DFT results

We ran r2SCAN on YMg2As2 in P-3m1 and found that its wavelength (dip in reflectance) is 720 nm and its reflectance (dip in reflectance) is 18 %.

When As₂Te₃(100) covered by TaN(101̄0) [P6̄2m] is calculated with r2SCAN+rVV10, the shortest distance across is 2.55 Å and the interface dipole is 0.324 eV.

When orthorhombic SnS(010) surface in #36 (terminated by Sn over S) is calculated with r2SCAN+rVV10, the surface energy is 0.26 J/m².

We ran r2SCAN on tetragonal MnNi₁₂Ga₃ in #123 and found that its nearest neighbours (Ni–Ga) is 2.50 Å, its nearest neighbours (Ni–Ni) is 2.50 Å and its nearest neighbours (Mn–Ni) is 2.51 Å.

When a-LaTiOx (La:Ti = 64:36) is calculated with r2SCAN+rVV10 (remark: a learned potential made the glass; this method failed its lab check; its conductivities tend to be low), the Allen-Feldman thermal conductivity at 300 K is 0.767 W/(m K) and the thermal diffusivity at 300 K is 0.344 mm²/s.

When monoclinic Ga₃BiSeTe₅ in #8 is calculated with r2SCAN+rVV10, the formation energy is -0.29 eV per atom.

We ran r2SCAN on hexagonal DyCdGa in #189 and found that its electron phonon coupling lambda is 0.10, its three lowest branches share of lambda is 14 %, its superconducting temperature without 4f moments is 0.00 K, its superconducting temperature anisotropic without 4f moments is 0.00 K, its Sommerfeld coefficient with phonon enhancement is 0.93 mJ/(K² mol of formula units) and its states of both spins at Fermi level is 0.12 per eV per atom.

When cubic Tl₅AsBr₈ in #216 is calculated with r2SCAN+rVV10 shifted to the HSE06 gap, the direct absorption at 589 nm is 0.00 per μm and the efficiency of an ideal solar cell 0.5 μm thick by direct absorption is 8.5 %.